At the r²SCAN level, La2As4O9 (space group P-1) shows an electron mass (at 21° from the normal to the bc plane) of 2.3 m_e, an electron mass (at 18° from c) of 2.8 m_e and an electron mass (at 22° from [1−11]) of 5.0 m_e.
At the r²SCAN+U+rVV10 level, MnNaCsBr<sub>4</sub> (space group P2<sub>1</sub>/m) shows an electron mass (along b) of 0.41 m_e, an electron mass (at 3° from the normal to the bc plane) of 0.44 m_e and an electron mass (at 3° from c) of 0.48 m_e.
At the r²SCAN+U level, SrCo2(AsO4)2 (space group P-1) shows an electron mass (at 7° from the normal to the bc plane) of 0.46 m_e, an electron mass (at 7° from b) of 0.47 m_e and an electron mass (at 18° from c) of 0.58 m_e.
At the r²SCAN level, CdTlF<sub>3</sub> (space group R3c) shows an electron mass (in the ab plane) of 0.66 m_e and an electron mass (along c) of 0.62 m_e.
At the r²SCAN level, Pb2CoPuO8 (space group P2/m) shows an electron mass (at 3° from [10−1]) of 0.57 m_e, an electron mass (along b) of 0.98 m_e and an electron mass (at 2° from [101]) of 1.8 m_e.
According to r²SCAN, AlBaIO<sub>6</sub> (space group P312) has an electron mass (in the ab plane) of 0.61 m_e and an electron mass (along c) of 0.85 m_e.
At the r²SCAN+rVV10 level, VLiCs<sub>2</sub>S<sub>4</sub> (space group Fddd) shows an electron mass (along a) of 1.1 m_e, an electron mass (along b) of 2.3 m_e and an electron mass (along c) of 2.4 m_e.
According to r²SCAN+rVV10, ScAgP<sub>2</sub>S<sub>6</sub> (space group P-31c) has an electron mass (in the ab plane) of 2.3 m_e and an electron mass (along c) of 9.2 m_e.
According to r²SCAN, Al4SnO7 (space group Pmn21) has an electron mass (along c) of 0.63 m_e, an electron mass (along a) of 0.65 m_e and an electron mass (along b) of 0.72 m_e.
According to r²SCAN, TiLi<sub>2</sub>K<sub>4</sub>Ge<sub>4</sub>O<sub>13</sub> (space group P4nc) has an electron mass (in the ab plane) of 0.88 m_e and an electron mass (along c) of 0.59 m_e.
According to r²SCAN, URbO<sub>3</sub>F (space group P2<sub>1</sub>/m) has an electron mass (along b) of 12 m_e and an electron mass (at 19° from the normal to the ab plane) of 43 m_e.
At the r²SCAN+rVV10 level, PuCs<sub>2</sub>Cl<sub>6</sub> (space group P-3m1) shows an electron mass (in the ab plane) of 25 m_e.
According to r²SCAN, perovskite YLaO<sub>3</sub> has an electron mass (along a) of 2.3 m_e, an electron mass (along b) of 2.3 m_e and an electron mass (along c) of 9.5 m_e.
At the r²SCAN+rVV10 level, BiAcRb<sub>2</sub>Se<sub>4</sub> (space group P2/m) shows an electron mass (along b) of 0.17 m_e, an electron mass (at 13° from [101]) of 0.67 m_e and an electron mass (at 8° from [10−1]) of 1.6 m_e.
According to r²SCAN+rVV10, C<sub>5</sub>H<sub>6</sub>ClN<sub>3</sub>O<sub>2</sub> (space group P-1) has an electron mass (at 36° from b) of 2.3 m_e, an electron mass (at 35° from the normal to the bc plane) of 8.4 m_e and an electron mass (at 5° from the normal to the ab plane) of 16 m_e.
According to r²SCAN, AgLi<sub>4</sub>Cl<sub>5</sub> (space group P3m1) has an electron mass (in the ab plane) of 0.57 m_e.
According to r²SCAN+rVV10, Nb<sub>2</sub>Cu<sub>3</sub>K<sub>3</sub>S<sub>8</sub> (space group C2/c) has an electron mass (along b) of 1.9 m_e, an electron mass (at 16° from the normal to the ab plane) of 8.1 m_e and an electron mass (at 16° from a) of 21 m_e.
At the r²SCAN+rVV10 level, C<sub>7</sub>H<sub>5</sub>NO<sub>5</sub> (space group P-1) shows an electron mass (at 11° from [011]) of 4.8 m_e, an electron mass (at 11° from a) of 5.9 m_e and an electron mass (at 18° from [11−1]) of 16 m_e.
According to r²SCAN, SnRh<sub>2</sub>Na<sub>2</sub>O<sub>6</sub> (space group C2/m) has an electron mass (at 6° from [10−1]) of 1.7 m_e, an electron mass (along b) of 1.9 m_e and an electron mass (at 2° from [101]) of 4.3 m_e.
According to r²SCAN+rVV10, UPbBr<sub>6</sub> (space group C2/c) has an electron mass (along [10−1]) of 16 m_e.
According to r²SCAN, Fe<sub>2</sub>AgSr<sub>2</sub>N<sub>3</sub> (space group C2/c) has an electron mass (at 9° from [101]) of 0.43 m_e, an electron mass (at 9° from [10−1]) of 1.8 m_e and an electron mass (along b) of 2.5 m_e.
According to r²SCAN, ErBaCsO<sub>3</sub> (space group Cmcm) has an electron mass (along b) of 0.33 m_e, an electron mass (along c) of 0.42 m_e and an electron mass (along a) of 0.42 m_e.
At the r²SCAN+U+rVV10 level, CoTl<sub>6</sub>Cl<sub>8</sub> (space group R-3m) shows an electron mass (in the ab plane) of 48 m_e and an electron mass (along c) of 33 m_e.
At the r²SCAN+rVV10 level, SnBi<sub>2</sub>Te<sub>4</sub> (space group R-3m) shows an electron mass (in the ab plane) of 0.15 m_e and an electron mass (along c) of 0.65 m_e.